DFT results

Within DFT (PBEsol), spinel nickel orthogermanate is found to have a volume of the unit cell (Z = 8) of 551.4 Å³.

Within DFT-LDA, Ag2CdZrS4 in I-42m is found to have a volume of the unit cell of 367.1 Å³ and a number of formula units Z of 2.

Ga<sub>2</sub>Ti<sub>4</sub>CN in P-3m1 was studied in SevenNet-0 (machine-learned potential), where its volume of the unit cell (8 atoms) equals 107.9 Å³.

Within rev-vdW-DF2, MgTl<sub>2</sub>Se<sub>2</sub> in R-3m is found to have a volume of the unit cell (hexagonal axes, 15 atoms) of 420.9 Å³.

Within r2SCAN meta-GGA, Li<sub>4</sub>O<sub>2</sub>F<sub>3</sub> in C2/m is found to have a volume of the unit cell (Z = 2) of 160.6 Å³ and a volume per atom of 8.920 Å³.

Within DFT-LDA, AlTi<sub>2</sub>Sb in Pmmm is found to have a volume of the unit cell (Z = 1) of 67.55 Å³ and a volume per atom of 16.89 Å³.

Within DFT (PBEsol), alpha-titanium is found to have a volume of the unit cell (2 atoms) of 33.35 Å³ and a volume per atom of 16.67 Å³.

Within r2SCAN+rVV10, TeO2 in Pbcn is found to have a volume of the unit cell (12 atoms) of 181.1 Å³ and a volume per atom of 15.09 Å³.

Bi<sub>3</sub>S<sub>3</sub>Te<sub>2</sub> in I4/mmm was studied in rev-vdW-DF2, where its volume of the unit cell (32 atoms) equals 863.9 Å³.

SnSi<sub>2</sub>O<sub>6</sub> in C2 was studied in DFT-LDA, where its volume of the unit cell (Z = 2) equals 226.3 Å³ and its volume per atom equals 12.57 Å³.

Within r2SCAN meta-GGA, CsK4 in C2/m is found to have a volume of the unit cell of 845.7 Å³ and a number of formula units Z of 2.

AlMoB MAB phase was studied in r2SCAN meta-GGA, where its volume of the unit cell equals 138.6 Å³, its number of formula units Z equals 4 and its volume per atom equals 11.55 Å³.

Ni9AlSn2 in P4/mmm was studied in DFT (PBEsol), where its volume of the unit cell equals 143.1 Å³ and its number of atoms in the cell equals 12.

Within r2SCAN+rVV10, Fe<sub>2</sub>BiTlO<sub>5</sub> in P4/mmm is found to have a volume of the unit cell (9 atoms) of 117.2 Å³.

MgCa<sub>3</sub>F<sub>8</sub> in Immm was studied in SevenNet-l3i5+D3(BJ) (machine-learned potential), where its volume of the unit cell (Z = 2) equals 353.3 Å³ and its volume per atom equals 14.72 Å³.

Cs<sub>3</sub>V<sub>2</sub>O<sub>5</sub>F<sub>5</sub> in P-1 was studied in r2SCAN meta-GGA, where its volume of the unit cell (Z = 2) equals 585.9 Å³.

Within DFT (PBEsol), Ti3Pd4 in I4/mmm is found to have a volume of the unit cell (14 atoms) of 212.2 Å³ and a volume per atom of 15.16 Å³.

Within r2SCAN meta-GGA, Sr2CaAl7 in P-4m2 is found to have a volume of the unit cell of 246.1 Å³ and a number of formula units Z of 1.

Within r2SCAN+D3(BJ)-ATM, indium(II) sulfide in P6<sub>3</sub>/mmc is found to have a volume of the unit cell (Z = 4) of 213.2 Å³.

lithium nickelate in C2/m was studied in r2SCAN+U, where its volume of the unit cell (8 atoms) equals 66.96 Å³ and its volume per atom equals 8.370 Å³.

Within r2SCAN meta-GGA, Ta6Ni7 in R-3m is found to have a volume of the unit cell (hexagonal axes, 39 atoms) of 530.5 Å³ and a volume per atom of 13.60 Å³.

Within rVV10, vanadium(III) oxide chloride in Pmmn is found to have a volume of the unit cell (Z = 2) of 98.16 Å³.

Within PET-OMat-S (machine-learned potential), Co<sub>2</sub>RuScC in P4/mmm is found to have a volume of the unit cell of 59.72 Å³ and a number of atoms in the cell of 5.

Within DFT (PBEsol), VAlY<sub>2</sub>O<sub>7</sub> in Cm is found to have a volume of the unit cell (Z = 2) of 305.8 Å³ and a volume per atom of 13.90 Å³.

Within r2SCAN+rVV10, Cs2KYCl6 in Fm-3m is found to have a volume of the unit cell of 1357 Å³ and a number of atoms in the cell of 40.

Zn<sub>3</sub>Rh<sub>4</sub>Mg<sub>2</sub> in C2/m was studied in r2SCAN meta-GGA, where its volume of the unit cell (Z = 2) equals 254.5 Å³.

Within PET-OMat-S (machine-learned potential), V8W in I4/mmm is found to have a volume of the unit cell (18 atoms) of 247.3 Å³.

BiFe<sub>3</sub> in Pm-3m was studied in r2SCAN meta-GGA, where its volume of the unit cell (4 atoms) equals 61.48 Å³ and its volume per atom equals 15.37 Å³.

dipotassium hexachlorotungstate in Fm-3m was studied in DFT (PBEsol), where its volume of the unit cell (36 atoms) equals 906.1 Å³ and its volume per atom equals 25.17 Å³.

ZnLa<sub>3</sub>N in P4/mmm was studied in SCAN+rVV10, where its volume of the unit cell equals 120.2 Å³ and its number of formula units Z equals 1.

Ir<sub>3</sub>Zr in P6<sub>3</sub>/mmc was studied in PW91, where its volume of the unit cell equals 127.7 Å³ and its number of atoms in the cell equals 8.

CdSiAsCl in P3m1 was studied in rev-vdW-DF2, where its volume of the unit cell (8 atoms) equals 205.3 Å³.